DFT results

| Compound | Space group | Method | V/N [Å^3/atom] |
|---|---|---|---|
| Sr₂HfSe₄ | P2₁/m | PET-OMat-S (machine-learned potential) | 31.5 |